Simulation summary

| compound | symmetry | system | functional | remark | result | experiment |
|---|---|---|---|---|---|---|
| Fr₅AgPoO₂ | No. 123 | - | r2SCAN+rVV10 shifted to the HSE06 gap | - | long-wavelength refractive index 2.02; high-frequency dielectric constant 4.07; RI at 589 nm 2.17; birefringence in the long-wavelength limit 0.065; birefringence value (Δn) at λ = 589 nm 0.085; E_onset (direct absorption, α = 1/μm) 2.57 eV | - |
| La₂CuN | No. 63 | - | r2SCAN meta-GGA | - | 400–700 nm absorption cross section per volume of a sphere in water in the small-particle limit 27 μm²/μm³; 700–1350 nm absorption cross section per volume of a sphere in water in the small-particle limit 8.1 μm²/μm³ | - |
| Pd₇P₃ | No. 148 | - | r2SCAN meta-GGA | - | CIELAB lightness L* 76; CIELAB a* 1; CIELAB b* 9; C* value in CIELAB color space 9 | - |
| Bi₂Sb₂S₃ | No. 166 | - | r2SCAN+rVV10 | - | ΔEf -0.3 eV atom⁻¹ | - |
| Tm₆PuO₁₂ | No. 148 | - | r2SCAN meta-GGA | - | shortest Pu–O distance 2.06 Å; shortest Tm–O distance 2.17 Å | - |
| BaAg₂GeSe₄ | No. 23 | point defect K(Ba), in the growth environment that most promotes this defect | r2SCAN+rVV10 with HSE06 band edges | Its formation energy is below zero at every Fermi level, so either the crystal takes up this defect in bulk, or a competing phase that would limit it isn't listed | ΔHf (EF = E_VBM + Eg/2) -0.86 eV | - |
| SrCaLu2O5 | Cmc21 | - | r2SCAN meta-GGA | - | magnetic moment per atom 0.0 μB per atom | - |
| (101̄1) apatite-type strontium fluorovanadate surface | - | terminated by half a layer of O over Sr, O, half a layer of O and SrVO, from the bulk band edges | HSE06 hybrid DFT | - | surface EA 1.4 eV | - |
| Hf₄Ru₃Co | No. 47 | (001)-plane biaxial strain: +0.5% | GGA-PBEsol | - | lattice constant a 3.202 Å; b 4.524 Å; lattice parameter c 8.945 Å; ρ_calc 13.79 g/cc; mean nearest-neighbour (NN) spacing 2.736 Å; minimum first-shell coordination distance d_min of Co 2.715 Å | - |
| Pt₂PdGe | No. 69 | point defect Fe(Pt) (13-fold site), site fraction 1/16 | r2SCAN+rVV10 | - | average DOS within approximately ±0.4 eV of the Fermi level 0.358 states/eV per atom; spin polarization P close to the Fermi level -16.42 %; total magnetization of the cell 3.004 Bohr magnetons; highest spin magnetic moment among all atomic sites 3.129 Bohr magnetons | - |
| BeZnGe₂As₄ | No. 82 | - | r2SCAN meta-GGA | signs depend on the cell's orientation | linear electrooptic coefficient r63 (electronic only) -2.82 pm/V; linear electrooptic coefficient r41 (electronic only) -2.76 pm/V; linear electrooptic coefficient r51 (electronic only) 0.36 pm/V; linear electrooptic coefficient r13 (electronic only) 0.37 pm/V | - |
| bismuth niobate | No. 15 | biaxially strained by +2% in the (001) plane, cell otherwise fixed | LC-ωPBE | - | computed energy band gap 8.9 eV | unstrained BiNbO4 (phase not stated): band gap = 3.5 eV |
| copper molybdate-III | - | T/K = 300 | r2SCAN meta-GGA | - | lattice contribution to the thermal conductivity 6.5 W m⁻¹ K⁻¹; lattice thermal conductivity κ_pure of isotopically pure material 6.6 W m⁻¹ K⁻¹; κ_lat (grain size 100 nm) 4.6 W m⁻¹ K⁻¹; thermal diffusivity of the lattice 2.4 mm²/s; heat capacity at constant volume (Cv) 2.77 MJ/(m³ K); anharmonic phonon linewidth as a percentage of phonon frequency (weighted by heat capacity) 2.0 | - |
| La₂Au₂In | No. 127 | - | r2SCAN meta-GGA | - | bare plasma frequency ωpl 3.76 eV; root mean square (RMS) electron velocity on the Fermi surface 4.57 ×10⁵ m/s; ρλ 16.9 ×10⁻¹⁶ Ω m²; plasma frequency along the direction where it is lowest 3.33 eV; largest intraband plasma frequency 4.48 eV; ρλ product along the best axis 12.9 ×10⁻¹⁶ Ω m² | - |
| C11H13BrO | P21 | - | r2SCAN+rVV10 | - | average QTAIM charge of C 0.02 e; average QTAIM charge of H 0.09 e; average QTAIM charge of O -1.19 e; average QTAIM charge of Br -0.11 e | - |
| HfO2 | Pca21 | Al on Hf's site next to a vacancy of O | HSE06 hybrid DFT | - | Eb (Fermi energy at mid-gap, positive means attraction) 1.24 eV; Eb (neutral pair from neutral constituents, positive means attraction) 3.72 eV | - |
| Ba₂Au₁₅Sn₂ | No. 166 | - | r2SCAN meta-GGA | - | R at λ = 450 nm 49 %; R at λ = 550 nm 54 %; R at λ = 633 nm 66 %; R at λ = 650 nm 67 % | - |
| K₃NbO₃S | No. 11 | - | r2SCAN meta-GGA | - | energy separation between the two highest valence bands 0.00 eV | - |
| CaZrPt2Sn | I-4m2 | - | GGA-PBEsol | - | lowest q = 0 optical phonon frequency ν_opt (minus sign if imaginary) 80.72 cm^-1 | - |
| MnAlCl6 | C2 | - | r2SCAN+U+rVV10 | - | average on-site plus induced spin moment μs per Mn 4 Bohr magnetons | - |
| Bi₁₂GeO₂₀ | No. 197 | point defect N(O), direct coordinates 0.3 0.3 0.3, Wyckoff symbol 8c | r2SCAN with HSE06 band edges | further charges may be stable | transition level (3+/-) above Ev 1.25 eV; transition level (3+/-) below Ec 2.37 eV | - |
| ZnInPO | No. 26 | uniaxially strained by -2.25% along [100] | DFT-LDA | - | average DOS within approximately ±0.2 eV of the Fermi level 0.103 states/eV per atom | - |
| CuPO4 | C2/c | - | r2SCAN meta-GGA | - | distance to the convex hull 73 meV atom⁻¹; atomisation energy per atom 4.70 eV atom⁻¹; ρ_calc 3.54 g/cc | - |
| La2Al3Ge | R-3m | - | r2SCAN meta-GGA | - | magnitude of e²qQ/h at the Al site 7.79 MHz; highest Al NQR frequency 2.14 MHz; electric field gradient Vzz at Ge 6.34 ×10²¹ V/m²; (Vxx − Vyy)/Vzz at the Ge site 0.00; magnitude of e²qQ/h at the Ge site 30.1 MHz; highest Ge NQR frequency 5.01 MHz | - |